Computed values

According to r²SCAN+rVV10 with HSE06 band edges, MoSe$_{2}$ (0001) grown on trigonal La$_{2}$O$_{3}$ (0001) has a valence band offset ΔE$_{v}$ (positive if lower in La$_{2}$O$_{3}$) of 0.90 eV and a conduction band offset ΔE$_{c}$ (positive if lower in La$_{2}$O$_{3}$) of -2.97 eV.

According to r²SCAN+rVV10, C10H14Cu2N4O8 (space group P-1) has a m$_{h}$* along [011] of 5.8 mₑ.

According to r²SCAN+rVV10, the (110) surface of rock-salt YSb (space group Fm-3m) (ending in half a plane of YSb over YSb) has an outward shift δz of outer Y atoms with respect to mid-slab of -0.28 angstrom and an outward shift δz of outer Sb atoms with respect to mid-slab of 0.07 angstrom.

According to HSE06 + SOC, holes in SrZnOTe (space group P63mc) has a Seebeck coefficient α for a doping density of 1e+18/cm³ at 300 K of 431 μV K⁻¹, a Seebeck coefficient α for a doping density of 1e+19/cm³ at 300 K of 240 μV K⁻¹, a Seebeck coefficient α for a doping density of 1e+20/cm³ at 300 K of 87 μV K⁻¹ and a Seebeck coefficient α for a doping density of 1e+21/cm³ at 300 K of 16 μV K⁻¹.